Calculated properties

| Crystal | Space group | Case | Method | Work function Φ [eV] |
|---|---|---|---|---|
| trigonal Zr$_2$O | P$\bar{3}$m1 | (11$\bar{2}$0) face, 4.9-Å-thick slab | r2SCAN | 3.11 |
| Cr23C6-type Fe$_{23}$B$_6$ | Fm$\bar{3}$m | (100) face | r2SCAN | 4.37 |
| monoclinic TiGeSi | C2/c | (13$\bar{1}$) face | r2SCAN | 4.22 |
| tetragonal AgSn$_4$Se$_5$ | I4/m | (110) face, 13.0-Å-thick slab | PBEsol+D3 | 4.47 |